DFT results

According to r²SCAN, tetragonal Ga4Ir5W (P4/mmm) has a resistivity times mean free path along worst axis of 14.2 ×10⁻¹⁶ Ω m².

According to r²SCAN, Au5Ge2 (C2/c) has a resistivity times mean free path along worst axis of 18.2 ×10⁻¹⁶ Ω m².

At the r²SCAN level, hexagonal GeLiSc (P-62m) shows a resistivity times mean free path along worst axis of 156 ×10⁻¹⁶ Ω m².

According to r²SCAN, tetragonal CuHf2Zr (P4/mmm) has a resistivity times mean free path along worst axis of 40.7 ×10⁻¹⁶ Ω m².

At the r²SCAN level, monoclinic Co8Fe2Ni (C2/m) shows a resistivity times mean free path along worst axis of 11.4 ×10⁻¹⁶ Ω m² and a spin polarisation of current of 74 %.

At the r²SCAN level, tetragonal As2BiPd4Sr (P4/mmm) shows a resistivity times mean free path along worst axis of 19.6 ×10⁻¹⁶ Ω m².

According to r2SCAN+rVV10, monoclinic InSeTe2Y4 (P2/m) has a resistivity times mean free path along worst axis of 29.4 ×10⁻¹⁶ Ω m².

According to r2SCAN+rVV10, tetragonal La2OYZr (P4/mmm) has a resistivity times mean free path along worst axis of 22.0 ×10⁻¹⁶ Ω m².

According to r2SCAN+rVV10, trigonal Bi4InTe7 (P-3m1) has a resistivity times mean free path along worst axis of 166 ×10⁻¹⁶ Ω m².

According to r²SCAN, tetragonal Al4Ru3Zn (P4/mmm) has a resistivity times mean free path along worst axis of 24.5 ×10⁻¹⁶ Ω m².

At the r²SCAN level, Mg11Pd4Au9 (Cmmm) shows a resistivity times mean free path along worst axis of 17.0 ×10⁻¹⁶ Ω m².

At the r²SCAN level, Hf2ZrAl2 (P4/mbm) shows a resistivity times mean free path along worst axis of 19.5 ×10⁻¹⁶ Ω m².